First-principles data

At the DFT (PBEsol) level, MgHgSeTe (space group Pmn2_1) shows a cell volume V of 242.4 Å³, a number of formula units Z of 2 and a volume per atom of 30.31 Å³.
At the DFT-LDA level, MgSe2 (space group C2/m) shows a cell volume V (Z = 2) of 144.8 Å³.
At the DFT (PBEsol) level, AgPtY2 (space group P4/mmm) shows a cell volume V of 86.96 Å³ and a number of formula units Z of 1.
According to DFT (PBEsol), PbSe2 (lead diselenide) (space group Pa-3) has a cell volume V of 364.6 Å³ and a number of atoms in the cell of 12.
At the DFT (r2SCAN) level, Ca2SrBaO2S2 (space group P3m1) shows a cell volume V (8 atoms) of 197.1 Å³ and a volume per atom of 24.64 Å³.
At the DFT (PBEsol) level, Li2SnMoO6 (space group R3) shows a cell volume V (hexagonal axes, Z = 3) of 336.2 Å³.
According to HSE03, Ba3GeSn2O9 (space group P-3m1) has a cell volume V (Z = 1) of 198.8 Å³ and a volume per atom of 13.25 Å³.
At the PET-OMAD-S (machine-learned potential) level, Al2Pt2Ir (space group P-3m1) shows a cell volume V (5 atoms) of 75.04 Å³.
According to HSEsol, β-gallia (space group C2/m) has a cell volume V (Z = 4) of 205.4 Å³ and a volume per atom of 10.27 Å³.
At the rev-vdW-DF2 level, CrSeSO8 (space group Cm) shows a cell volume V of 293.4 Å³ and a number of atoms in the cell of 22.
According to GFN1-xTB (tight binding), SnSi3C2Ge2 (space group Pmm2) has a cell volume V of 132.4 Å³ and a number of formula units Z of 1.
According to DFT (r2SCAN), K4PbU3O12 (space group Im-3m) has a cell volume V of 663.2 Å³, a number of atoms in the cell of 40 and a volume per atom of 16.58 Å³.